First-principles data

| Formula | Symmetry | Method | Estimated E_C − E_5d(Ce³⁺) [eV] |
|---|---|---|---|
| rhombohedral NaAcSe2 | #166 | PBEsol, at the ground state's structure | 0.29 |